Computed values

Crystal	Space group	Functional	Result	lab value
C18H14BrN3O2S	P-1, No. 2	r²SCAN+rVV10 shifted to the HSE06 gap	theoretical onset energy in excess of the band gap Eg 0.02 eV; direct-transition absorption onset at α = 10 × 10⁴ cm⁻¹ 3.17 eV; direct contribution to the absorption coefficient at 589 nm 0.00 per μm; photovoltaic efficiency limit of a 0.5 μm film from direct optical transitions 3.0 %	-
RbGeH2	C2, No. 5	HSE06	theoretical electronic band gap 2.72 eV	-
InTe	Fm-3m	PBEsol	a 6.140 angstrom; ρ_calc 6.955 g/cm³; average distance from each atom to its closest neighbor 3.070 angstrom	a = 6.154 Å (NaCl type, metastable, retained from high pressure, X-ray powder diffraction); InTe (tetragonal, I4/mcm): density 6.29 g/cm³
lithium silver neptunium oxide LiAgNpO5	C2/c, No. 15	r²SCAN shifted to the HSE06 gap	long-wavelength refractive index 2.57; optical dielectric constant 6.63; real refractive index (589 nm) 1.73; optical anisotropy Δn in the long-wavelength limit 0.639; birefringence at 589 nm 0.901; direct-transition absorption onset at α = 1 × 10⁴ cm⁻¹ 1.49 eV	-